MnPdAu$_{2}$ (P4/mmm) | DFT (r2SCAN) | quadrupole coupling size (Pd): 101 MHz | highest NQR line (Pd): 30.3 MHz
SrGeN$_{2}$ (P2$_{1}$/c) | DFT (r2SCAN) | quadrupole coupling size (Ge): 25.8 MHz | highest NQR line (Ge): 4.20 MHz
Ba$_{2}$Mg$_{2}$GeSi (P-6m2) | DFT (r2SCAN) | quadrupole coupling size (Ge): 2.93 MHz | highest NQR line (Ge): 0.488 MHz | field gradient Vzz (Si): 0.147 ×10²¹ V/m² | field gradient's asymmetry (Si): 0.00
Zr2Co15Ni2 (R-3m) | DFT (r2SCAN) | quadrupole coupling size (Ni): 3.89 MHz | highest NQR line (Ni): 1.95 MHz
La6CoGa2 (P-62m) | DFT (r2SCAN) | quadrupole coupling size (Ga): 27.3 MHz | highest NQR line (Ga): 13.6 MHz
CaCu3Ga2 (Cmcm) | DFT (r2SCAN) | quadrupole coupling size (Ga): 15.3 MHz | highest NQR line (Ga): 7.73 MHz
TiAu4Al (C2/m) | DFT (r2SCAN) | quadrupole coupling size (Al): 3.39 MHz | highest NQR line (Al): 0.945 MHz
ZrPd2Zn (Pmmn) | DFT (r2SCAN) | quadrupole coupling size (Pd): 45.8 MHz | highest NQR line (Pd): 12.2 MHz | field gradient Vzz (Zn): 2.41 ×10²¹ V/m² | field gradient's asymmetry (Zn): 0.04 | quadrupole coupling size (Zn): 7.12 MHz | highest NQR line (Zn): 2.14 MHz
Sr$_{2}$CaCu$_{2}$ (P4/mbm) | DFT (r2SCAN) | quadrupole coupling size (Ca): 0.768 MHz | highest NQR line (Ca): 0.165 MHz | field gradient Vzz (Cu): 2.15 ×10²¹ V/m² | field gradient's asymmetry (Cu): 0.95 | quadrupole coupling size (Cu): 11.5 MHz | highest NQR line (Cu): 6.53 MHz
Ca$_{3}$RuN$_{3}$ (P6$_{3}$/m) | DFT (r2SCAN) | quadrupole coupling size (Ru): 44.2 MHz | highest NQR line (Ru): 12.9 MHz | field gradient Vzz (N): -2.93 ×10²¹ V/m² | field gradient's asymmetry (N): 0.49 | quadrupole coupling size (N): 1.45 MHz | highest NQR line (N): 1.26 MHz
CuTaS$_{2}$ (P6$_{3}$/mmc) | DFT (r2SCAN) | quadrupole coupling size (Ta): 837 MHz | highest NQR line (Ta): 179 MHz | field gradient Vzz (S): 2.97 ×10²¹ V/m² | field gradient's asymmetry (S): 0.00 | quadrupole coupling size (S): 4.98 MHz | highest NQR line (S): 2.49 MHz
LaAuIn2 (Cmcm) | DFT (r2SCAN) | quadrupole coupling size (In): 90.7 MHz | highest NQR line (In): 15.1 MHz
C$_{4}$H$_{12}$N$_{2}$NiO$_{6}$S$_{2}$ (P2$_{1}$/c) | r2SCAN+rVV10 | quadrupole coupling size (Ni): 41.0 MHz | highest NQR line (Ni): 20.5 MHz | field gradient Vzz (S): -3.25 ×10²¹ V/m² | field gradient's asymmetry (S): 0.67 | quadrupole coupling size (S): 5.45 MHz | highest NQR line (S): 2.92 MHz
K$_{2}$NaHoCl$_{6}$ (P2$_{1}$/c) | r2SCAN+rVV10 | quadrupole coupling size (Na): 0.400 MHz | highest NQR line (Na): 0.229 MHz
CaCo$_{2}$SiAs (I4mm) | DFT (r2SCAN) | quadrupole coupling size (Co): 26.3 MHz | highest NQR line (Co): 5.10 MHz | field gradient Vzz (Si): 4.61 ×10²¹ V/m² | field gradient's asymmetry (Si): 0.11 | field gradient Vzz (As): 8.41 ×10²¹ V/m² | field gradient's asymmetry (As): 0.01
La2Cu4InGe3 (P-4m2) | DFT (r2SCAN) | quadrupole coupling size (In): 290 MHz | highest NQR line (In): 48.4 MHz